Computed values

GaAl2P3 [P3m1] by PBEsol -> volume of the conventional unit cell 122.1 Å³, number of atoms in the cell 6
CsTlSrTe3 [Cmcm] by PBE -> unit cell volume 1074 Å³, number of formula units Z 4
RbNa3Zn2Sn2 [Pm] by r²SCAN -> cell volume (8 atoms) 239.6 Å³, volume per atom 29.95 Å³
PbCdSeTe [R3m] by PBE -> cell volume (hexagonal axes) 350.5 Å³, number of formula units Z 3